First-principles data

crystal; space group; theory; result; experiment
Tutton salt Tl2Mn(SeO4)2·6H2O; -; r2SCAN+U shifted to the HSE06 gap; "long-wavelength index of refraction 1.67; electronic contribution to the dielectric constant 2.80; real refractive index (589 nm) 1.70; Δn(λ → ∞) 0.009; optical birefringence at 589 nm 0.009; Abbe value 40"; refractive index = 1.6531 (single crystal, at 589 nm, greatest principal value), size of the birefringence = 0.0255 (monoclinic Tutton's salt, single crystal, at 589 nm)
CsBiCo2Cl8; R-3; r2SCAN+U+rVV10; Curie-Weiss temperature θ_CW -1.9 K; -